First-principles data

DFT-r2SCAN run on RbAg2AsO4 (I-42m) finished: energy above hull = 0.0 meV/atom, cohesive energy = 3.73 eV/atom, density = 5.74 g/cm³
DFT-r2SCAN run on Y2MgCo9 (R3m) finished: energy above hull = 19 meV/atom, cohesive energy = 4.45 eV/atom, density = 7.19 g/cm³